r²SCAN predicts that a random alloy of LaCu0.5Pt0.5Ge2 (Cmcm) has a heat of mixing of 4.9 meV atom⁻¹, an interaction parameter of mixing Ω_mix of 0.079 eV per shared site, a mass per unit volume of 8.31 g cm⁻³ and a relative volume of mixing ΔV_mix/V_Vegard of 0.0 %.
r²SCAN predicts that a disordered solid solution of Cr0.75Ti0.25N (Fm-3m) has a heat of mixing of 40.7 meV atom⁻¹, an interaction parameter of mixing Ω_mix of 0.434 eV per shared site, a mass per unit volume of 5.95 g cm⁻³ and a relative volume of mixing ΔV_mix/V_Vegard of 0.5 %.
r2SCAN+rVV10 gives a disordered solid solution of Zr(S0.872O0.128)2 (P-3m1) a heat of mixing of 14.0 meV atom⁻¹, an interaction parameter of mixing Ω_mix of 0.188 eV per shared site, a mass per unit volume of 3.76 g cm⁻³ and a relative volume of mixing ΔV_mix/V_Vegard of 3.2 %.
r2SCAN+U predicts that a disordered solid solution of SrV0.25Nb0.75O3 (Pm-3m) has a heat of mixing of -65.7 meV atom⁻¹, an interaction parameter of mixing Ω_mix of -1.752 eV per shared site, a total spin moment per atom of 0.12 μ_B/atom, a mass per unit volume of 5.63 g cm⁻³ and a relative volume of mixing ΔV_mix/V_Vegard of 1.4 %.
r²SCAN gives a random alloy of RhIn0.5Mn0.5 (Pm-3m) a heat of mixing of -25.5 meV atom⁻¹, an interaction parameter of mixing Ω_mix of -0.204 eV per shared site, a total spin moment per atom of 0.00 μ_B/atom, a mass per unit volume of 10.2 g cm⁻³ and a relative volume of mixing ΔV_mix/V_Vegard of 0.7 %.
r²SCAN gives a random alloy of CuIn0.375Ga0.625Se2 (I-42d) a heat of mixing of 5.0 meV atom⁻¹, an interaction parameter of mixing Ω_mix of 0.085 eV per shared site, a mass per unit volume of 5.61 g cm⁻³ and a relative volume of mixing ΔV_mix/V_Vegard of 0.0 %.